HSE06+BSE run on BN in P-6m2 finished: E_b (lowest direct exciton) = 0.655 eV, energy of the first bright exciton = 5.144 eV, n_BSE(589 nm) = 2.181 [experiment: BN (4-coordinated): refractive index 2.117 (at 589 nm); BN (hBN, P63/mmc): exciton binding energy 149 meV (single crystal, optical absorption and cathodoluminescence)]